Calculated properties

V2AlC MAX phase (P63/mmc) by r2SCAN, quasi-harmonic to first order => r2SCAN-calculated average linear thermal expansivity at T = 300 K 6.9 ×10⁻⁶ K⁻¹, linear thermal expansivity α averaged from 300 K to 1000 K using the r2SCAN meta-GGA 8.4 ×10⁻⁶ K⁻¹, mode-averaged Grüneisen parameter at 300 K calculated with the r²SCAN functional 1.39, isochoric temperature derivative of pressure at 300 K from r2SCAN 3.75 MPa/K [expt.: linear thermal expansion coefficient 9.4 10⁻⁶/K (211 MAX phase, polycrystal, dilatometry)]
Mg-Cu-Zn compound Mg2Cu3Zn (P63/mmc) by r2SCAN, quasi-harmonic to first order => r2SCAN-calculated average linear thermal expansivity at T = 300 K 16.5 ×10⁻⁶ K⁻¹, linear thermal expansivity α averaged from 300 K to 1000 K using the r2SCAN meta-GGA 17.4 ×10⁻⁶ K⁻¹, mode-averaged Grüneisen parameter at 300 K calculated with the r²SCAN functional 1.73, isochoric temperature derivative of pressure at 300 K from r2SCAN 4.71 MPa/K